Calculated properties

DFT-PBEsol predicts that orthorhombic V3Re4Si in Pmmm has a unit cell volume (Z = 1) of 107.5 Å³.
DFT-PBE gives orthorhombic Cs3TaTe4 in Cmc21 a volume of the unit cell of 1625 Å³ and a number of formula units Z of 4.
DFT-r2SCAN predicts that monoclinic sodium germanate (Na2GeO3) in Cc has a unit cell volume of 320.2 Å³, a number of atoms in the cell of 24 and a volume per atom of 13.34 Å³.
r2SCAN+rVV10 predicts that orthorhombic BiCuTiO4 in Aem2 has a unit-cell volume of 1068 Å³ and a number of atoms in the cell of 84.
DFT-PBEsol predicts that orthorhombic LaMn2Si2N in Cmmm has a unit cell volume of 166.2 Å³ and a number of formula units Z of 2.
DFT-r2SCAN gives cubic Eu6PbSnO2 in Fm-3m a cell volume V (Z = 4) of 1011 Å³.
DFT-r2SCAN predicts that ScZr2N3 in Pnma has a unit cell volume (Z = 4) of 283.4 Å³.
DFT-PBEsol predicts that orthorhombic InAlNAs in Pmm2 has a cell volume V of 72.60 Å³, a number of atoms in the cell of 4 and a volume per atom of 18.15 Å³.
DFT-r2SCAN predicts that cubic PtMg7 in Fm-3m has a volume of the unit cell (32 atoms) of 628.6 Å³.
AM05 predicts that tetragonal Cs2CdTiO4 in I-4 has a cell volume V (16 atoms) of 323.5 Å³.
HSE12s+SOC predicts that BaSrZnAs2 in Cmc21 has a cell volume of 580.9 Å³ and a number of formula units Z of 4.
r2SCAN+rVV10 predicts that stannite Ag2CdGeSe4 in I-42m has a cell volume V (Z = 2) of 415.8 Å³ and a volume per atom of 25.99 Å³.
optB88-vdW predicts that PtHg2 in P4/mmm has a cell volume of 69.12 Å³ and a number of atoms in the cell of 3.
r2SCAN+rVV10 predicts that tetragonal AgCd2AlO4 in I-42m has a unit cell volume (16 atoms) of 226.2 Å³.
Stillinger-Weber (force field) predicts that orthorhombic Hg4SSe2Te in Pmm2 has a volume of the unit cell (8 atoms) of 228.7 Å³.
DFT (LDA) predicts that O1-NiO2 in P-3m1 (remark: doubtful: it relaxed to a cell whose proportions differ from the given one's by over 8%) has a unit-cell volume (Z = 1) of 27.56 Å³.
DFT-PBE predicts that orthorhombic Li8MgGe in Pmm2 has a cell volume V (20 atoms) of 370.2 Å³.
r2SCAN+rVV10 predicts that tetragonal Ti4Ru in I4/m has a conventional cell volume (10 atoms) of 158.9 Å³.
DFT-r2SCAN predicts that tetragonal ZrTiGe2 in P4/mmm has a unit-cell volume of 75.98 Å³ and a number of formula units Z of 1.
DFT-r2SCAN gives tetragonal Hf2SiGe in P4/mmm a volume of the unit cell of 77.62 Å³ and a number of formula units Z of 1.
MS-B86bl gives orthorhombic TaPtSi in Pnma a unit cell volume (12 atoms) of 179.6 Å³.
DFT-r2SCAN gives hexagonal Co2CuGe2 in P-6m2 a unit cell volume (5 atoms) of 66.15 Å³.
HISS gives cubic Sr2OsH6 in Fm-3m a unit cell volume (Z = 4) of 435.8 Å³.
HSE12s gives tetragonal MnZnGe in I4/mmm (remark: doubtful) a volume of the conventional unit cell (Z = 4) of 211.2 Å³ and a volume per atom of 17.60 Å³.